Simulation summary

- NiCu2Sn (space group Amm2): HSE06 unit cell volume (Z = 4) 218.7 Å³
- MgSr2Ba (space group Fm-3m): SCAN unit cell volume (Z = 4) 713.3 Å³
- Ni2YB2C (space group I4/mmm): r²SCANh unit cell volume 127.8 Å³, number of formula units Z 2
- VNbO5 (space group P21/m): r2SCAN unit cell volume (Z = 2) 183.3 Å³
- La2O3HF (space group P1): r²SCAN+rVV10 unit cell volume (7 atoms) 103.2 Å³, volume per atom 14.75 Å³
- Bi3Ni (space group Im-3): r²SCAN+rVV10 unit cell volume (Z = 8) 865.9 Å³
- Zn4Sc (space group I4/mmm): r2SCAN unit cell volume (Z = 2) 163.7 Å³
- GaInAl2Se6 (space group R3): MACE-MPA-0 (machine-learned potential) unit cell volume (hexagonal axes) 673.9 Å³, number of formula units Z 3
- TiBaLi2O4 (space group I-42m): HSE06 unit cell volume (Z = 2) 211.6 Å³
- Ca3Al2N4 (space group Pnna): r2SCAN unit cell volume 494.3 Å³, number of formula units Z 4, volume per atom 13.73 Å³
- Ag3Y (space group Fm-3m): SevenNet-0 (machine-learned potential) unit cell volume (16 atoms) 336.4 Å³, volume per atom 21.03 Å³
- Zr3Zn3N (space group Fd-3m): r2SCAN unit cell volume 1763 Å³, number of formula units Z 16
- Y2Ca3Te6 (space group R-3m): r2SCAN unit cell volume (hexagonal axes) 1124 Å³, number of formula units Z 3
- polar orthorhombic ZrO2: PBEsol unit cell volume (12 atoms) 134.6 Å³, volume per atom 11.22 Å³
- Ru2P2S (space group P21): r²SCAN+rVV10 unit cell volume 578.0 Å³, number of atoms in the cell 40, volume per atom 14.45 Å³
- CuAgBaSe2 (space group Cmme): PBEsol unit cell volume (20 atoms) 464.2 Å³
- Pd8Ge (space group I4/mmm): optB88-vdW unit cell volume 277.7 Å³, number of formula units Z 2, volume per atom 15.43 Å³
- CdGe3I8 (space group R-3m): r²SCAN+rVV10 unit cell volume (hexagonal axes) 1288 Å³, number of atoms in the cell 36
- NiAs-type CrTe (space group P63/mmc): vdW-DF-C09 unit cell volume (4 atoms) 89.03 Å³
- ZnKRbO2 (space group I4mm): PBEsol unit cell volume (10 atoms) 213.6 Å³
- β-SiBr4: r²SCAN+D4 unit cell volume 681.2 Å³, number of formula units Z 4
- Al4NP2As (space group Pm): r2SCAN unit cell volume 143.9 Å³, number of formula units Z 1
- SnCu2Tl2Se4 (space group P42/mcm): r²SCAN+rVV10 unit cell volume 444.4 Å³, number of formula units Z 2
- FeNi2Sn3 (space group Cmmm): MACE-MPA-0 (machine-learned potential) unit cell volume (12 atoms) 210.4 Å³